First-principles data

SnSc2C [R-3m] / r2SCAN meta-GGA / energy of formation: -0.78 eV/atom
Sr5Ga6O14 [P21/c], electrons / r2SCAN + spin-orbit coupling / Seebeck coefficient at 300 K (doping 1e+18 per cm³): -366 μV/K / Seebeck coefficient at 300 K (doping 1e+19 per cm³): -179 μV/K / Seebeck coefficient at 300 K (doping 1e+20 per cm³): -53 μV/K
Y2BaO4 [Pnma], hydrogen interstitial / HSE06 hybrid DFT / transition level above valence band (+1/-1): 3.77 eV / transition level below conduction band (+1/-1): 1.08 eV
Ni9O10 [P-1], at T = 600 K / r2SCAN+U / lattice thermal conductivity within one 100 nm grain (a): 4.7 W/(m K) / lattice thermal conductivity within one 100 nm grain (b): 4.8 W/(m K) / lattice thermal conductivity within one 100 nm grain (c): 3.9 W/(m K)
Ca2Ga2Se2S3 [P-3m1] / HSE06 hybrid DFT / computed layer band gap: 2.08 eV
hexagonal GaN, carbon-arsenic pair (C_Ga–As_N) / HSE06 hybrid DFT (remark: As_N–C_Ga(+1) can rearrange into a lower defect; As_N–C_Ga can rearrange into a lower defect) / binding energy (positive if they attract) (Fermi level at mid-gap): 1.70 eV / binding energy (positive if they attract) (Fermi level at the conduction band's bottom): 1.70 eV / binding energy (positive if they attract) (between neutral defects): 1.70 eV
GaS [P-6m2], holes / HSE06 + spin-orbit coupling / highest power factor over relaxation time (300 K): 7.7 ×10¹⁰ W/(m K² s) / highest power factor over relaxation time (600 K): 17 ×10¹⁰ W/(m K² s)
SrAg2ZnF8 [P-1] / HSE06 hybrid DFT / sizes of the largest moments within atomic spheres (Ag): 0.62 μB
La2ScAlS6 [P21/c] / r2SCAN meta-GGA / mean Bader basin volume (La): 20.6 Å³ / mean Bader basin volume (Sc): 9.9 Å³ / mean Bader basin volume (Al): 4.7 Å³ / mean Bader basin volume (S): 26.9 Å³
Y2VO4(PO4) [I-4m2], electrons / r2SCAN + spin-orbit coupling / highest power factor over relaxation time (300 K): 5.2 ×10¹⁰ W/(m K² s) / highest power factor over relaxation time (600 K): 11 ×10¹⁰ W/(m K² s) / highest power factor over relaxation time (900 K): 14 ×10¹⁰ W/(m K² s)
Nb2Mo5W5 [P2/m], 1 + 1 superlattice / PET-OMat-S (machine-learned potential) / volume: 16.3 Å³/atom
Sn2CaSrTe2S2 [P2/m] / r2SCAN meta-GGA (remark: doubtful) / mean electronic relative permittivity: 9.041 / long-wavelength refractive index (mean over directions): 3.007